- RhAl2 in No. 139: r2SCAN N_4d(EF) of Rh in states/(eV·Rh atom) 0.44, N_3p(EF) of Al in states/(eV·Al atom) 0.14
- NiPd5 in P-62m: r2SCAN N_3d(EF) of Ni in states/(eV·Ni atom) 0.59, N_4d(EF) of Pd in states/(eV·Pd atom) 0.97
- Y2Ni3GaSn4 in P-4m2: r2SCAN N_4d(EF) of Y in states/(eV·Y atom) 0.49, N_3d(EF) of Ni in states/(eV·Ni atom) 0.38, N_4s(EF) of Ga in states/(eV·Ga atom) 0.046, N_4p(EF) of Ga in states/(eV·Ga atom) 0.14, N_5s(EF) of Sn in states/(eV·Sn atom) 0.020, N_5p(EF) of Sn in states/(eV·Sn atom) 0.24
- pyrite-type RhO2: r2SCAN N_4d(EF) of Rh in states/(eV·Rh atom) 0.48, N_2p(EF) of O in states/(eV·O atom) 0.25
- Sc5Ir2Sn4 in No. 55: r2SCAN N_3d(EF) of Sc in states/(eV·Sc atom) 0.43, N_5d(EF) of Ir in states/(eV·Ir atom) 0.41, N_5s(EF) of Sn in states/(eV·Sn atom) 0.048, N_5p(EF) of Sn in states/(eV·Sn atom) 0.23
- anyuiite (AuPb2): r2SCAN N_5d(EF) of Au in states/(eV·Au atom) 0.073, N_6s(EF) of Pb in states/(eV·Pb atom) 0.040, N_6p(EF) of Pb in states/(eV·Pb atom) 0.39
- CrNiRh2 in No. 123: r2SCAN N_3d(EF) of Cr in states/(eV·Cr atom) 1.09, N_3d(EF) of Ni in states/(eV·Ni atom) 0.76, N_4d(EF) of Rh in states/(eV·Rh atom) 0.83
- Sc5Ru4Ge in P4/mmm: r2SCAN N_3d(EF) of Sc in states/(eV·Sc atom) 0.41, N_4d(EF) of Ru in states/(eV·Ru atom) 0.39, N_4s(EF) of Ge in states/(eV·Ge atom) 0.028, N_4p(EF) of Ge in states/(eV·Ge atom) 0.34